DFT results

PBEsol run on As2 Bi1 Sb3 Y6 (#2), Se dopant on a Sb site (site 2 of 2), 1 in 12 finished: D(E) averaged from about 0.4 eV below to about 0.4 eV above E_F = 0.174 states/eV per atom
HSE12s run on PtF2 (Pa-3) finished: calculated bandgap = 0.00 eV
r2SCAN run on Pt3In5Sn intermetallic (#15) finished: tin 5s occupation number per atom = 1.3, occupied Sn 5s band center relative to the Fermi level = -7.70 eV, tin 5p occupation number per atom = 2.5, occupied Sn 5p band center relative to the Fermi level = -3.60 eV
r2SCAN run on rankinite (Ca3Si2O7), (001) surface plane, top layer O, then Ca and SiO2, from the bulk band edges finished: valence band maximum below the vacuum level = 6.16 eV
r²SCAN+rVV10 run on ordered Rb0.5K0.5Te (#189) finished: theoretical density = 3.55 g/cm^3, energy relative to competing phases = 37 meV/atom, atomisation energy per atom = 2.68 eV atom⁻¹
HSE06 run on amorphous ZrO2, Pd on Zr's site, mean over sites (remark: this method failed its lab check; a learned potential made the glass) finished: (0/2-) thermodynamic transition level above the valence band edge = 1.95 eV, (0/2-) thermodynamic transition level below the conduction band edge = 3.26 eV, (2-/4-) thermodynamic transition level above the valence band edge = 3.76 eV, (2-/4-) thermodynamic transition level below the conduction band edge = 1.44 eV
r2SCAN run on magnesium aluminum sulfide MgAl4S7 (#31) finished: high-frequency dielectric constant = 4.09, ε_ion = 3.79, index of refraction = 2.02, Δn = 0.066, reflectance in the transparent region below the gap = 0.114, high-frequency polarizability α_∞ = 34.6 Å³ per formula unit
r²SCAN and r²SCAN+rVV10 run on Cs1 Er1 S4 Si1 (#19) (remark: signs depend on the cell's orientation) finished: ionic Pockels coefficient r52 = 0.55 pm/V, ionic Pockels coefficient r63 = 0.17 pm/V, ionic Pockels coefficient r41 = 0.07 pm/V
r²SCAN+rVV10 run on B2 Be2 F4 H3 N3 (#1) finished: enthalpy of formation = -2.02 eV atom⁻¹
MACE-MPA-0 (machine-learned potential) run on Rh4CuAl5 (P-6m2) finished: lowest zone-center optical phonon frequency (negative if imaginary) = 51.04 1/cm
r2SCAN run on In2 Pt2 Rh1 Sn1 Y3 (#38) finished: calculated E_g (with SOC) = 0.00 eV
r²SCAN+rVV10 run on potassium indium plutonium bromide KIn2PuBr6 (#146) finished: hull distance = 62 meV/atom, atomisation energy per atom = 3.31 eV atom⁻¹, theoretical density = 4.49 g/cm^3, formation energy with SOC = -1.411 eV atom⁻¹
MACE-MPA-0 (machine-learned potential) run on C5 Si2 Ti2 V1 (#156), +3% biaxial strain in the (11-20) plane finished: E(ε) − E(0) = 16.23 meV/atom, avg. in-plane stress (+ = tension) = 7.334 GPa
r²SCAN+rVV10 shifted to the HSE06 gap run on cesium bismuth protactinium sulfide Cs2Bi2PaS6 (#12) finished: calculated optical absorption onset relative to E_g = 0.19 eV, direct absorption onset at α = 10 μm⁻¹ = 4.41 eV, α_dir(589 nm) = 0.017 per μm, theoretical maximum power conversion efficiency of a 0.5 μm thick solar cell from direct absorption = 12.3 %
r2SCAN run on ordered Mg0.5Cd0.5S (#12) finished: elastic constant C44 = 45.1 GPa, elastic constant C55 = 45.2 GPa, elastic constant C66 = 45.4 GPa, elastic constant C15 = -0.2 GPa, elastic constant C25 = 0.4 GPa, elastic constant C35 = -1.4 GPa
r²SCAN+rVV10 run on Sb1 Sn5 Te4 (#139) finished: ε_2 at 3 eV excluding the intraband (Drude) term = 12, ε_2 at 5 eV excluding the intraband (Drude) term = 2.1
r²SCAN+U+rVV10 run on chromium fluoride CrF5 (#62) finished: ΔE to next VB (same spin) = 0.00 eV
r2SCAN run on sodium silver manganese bromide Na2AgMnBr6 (#1) finished: mean atomic spin moment of manganese including its induced spin density = 3.99 μ_B
r2SCAN run on SrIn intermetallic (#63) finished: N(E_F) = 0.47 per eV per atom
r²SCAN+rVV10 with HSE06 band edges run on ordered MoSe1.5S0.5 (#156), antisite Se on the Mo sublattice, site 1b at 1/3 2/3 0.49, in the growth that favours it most finished: E_form (E_F at midgap) = 3.27 eV
r2SCAN run on ZnGa12Al7 intermetallic (#148) finished: width of the hyperbolic region = 0.00 eV, average interband contribution to Im(ε) in the 800–2500 nm range = 145
TM run on tantalum niobium nitride TaNb2N3 (#44), vanadium dopant on a Nb site (site 2 of 2), 1 in 8 finished: D(E) averaged from about 0.4 eV below to about 0.4 eV above E_F = 0.125 states/eV per atom
r2SCAN run on Hf3Mn2Ni intermetallic (#123) finished: magnetic moment at the Mn site = 0.10 μ_B
PBEsol run on niobium titanium carbide NbTi5C6 (#164) (remark: without LO-TO splitting) finished: highest-frequency Γ mode without LO–TO splitting = 726 1/cm
PET-OMat-S (machine-learned potential) run on NaScOsH6 (F-43m), at 8 GPa finished: lowest zone-center optical phonon frequency (negative if imaginary) = 190.9 1/cm
r2SCAN run on 3R-AgRhO2(0001), top layer O, then Rh finished: vacuum work function = 7.06 eV
r2SCAN run on Sr2MgRhO6 (I4/m), (100) surface, 5.5 Å film (remark: not the ground state) finished: magnetization M = 0.30 Bohr magnetons per atom
r²SCAN+rVV10 run on Cs3K2AgBi2 intermetallic (#166) finished: basal-plane hole effective mass = 2.1 m₀, c-axis hole effective mass = 0.97 m₀
r²SCAN+rVV10 run on barium aluminum phosphide Ba3AlP3 (#64) finished: enthalpy of formation = -1.25 eV atom⁻¹
r2SCAN run on HfTaCo intermetallic (#69) (remark: metallic, and in good metals electrons carry most of the heat) finished: K/μ = 3.68, compressional wave velocity = 4.22 km s⁻¹, transverse wave speed c_T = 1.89 km s⁻¹, mean acoustic wave velocity = 2.13 km s⁻¹, Debye temperature θ_D = 250 K, minimum lattice thermal conductivity = 0.69 W/m·K
r2SCAN run on strontium tantalum oxide Sr3TaO6 (#14) finished: spontaneous magnetization = 0.076 T, spin polarization ratio at the Fermi level = -99 %
r²SCAN+rVV10 run on Gd2CBr2 (P-3m1) finished: magnetization M = 2.80 Bohr magnetons per atom